Computed values

With r²SCAN+rVV10, we obtain for Ta2Hf4CsTe2Se2 in #115 a unit cell volume of 297.0 Å³ and a number of formula units Z of 1.

With DFT-HSE06, we obtain for Rb3SbTe4 in I-43m a unit cell volume of 712.0 Å³ and a number of atoms in the cell of 16.